Simulation summary

Am2CrGa6 (Fm-3m) by r2SCAN -> interband ε2 (0.5 eV) 76, interband ε2 (0.75 eV) 30, interband ε2 (1 eV) 26, interband ε2 (1.25 eV) 28, interband ε2 (1.5 eV) 28, interband ε2 (2 eV) 23
hexagonal SrPd₆Ga₄ (P-6m2) by r2SCAN -> interband ε2 (3 eV) 11, interband ε2 (5 eV) 5.4
monoclinic Zr₂SeS₂ (C2/m) by r2SCAN -> interband ε2 (0.5 eV) 6.8, interband ε2 (0.75 eV) 8.0, interband ε2 (1 eV) 18, interband ε2 (1.25 eV) 19, interband ε2 (1.5 eV) 14, interband ε2 (2 eV) 4.8
tetragonal WMo₄Cr (P4/mmm) by r2SCAN -> interband ε2 (3 eV) 25, interband ε2 (5 eV) 20